r2SCAN+U and HSE06 run on Tl3VF6 [R-3m] finished: static permittivity = 17.8
r2SCAN+U and HSE06 run on Gd3FeO6 [Cmc2_1] finished: static permittivity = 14.9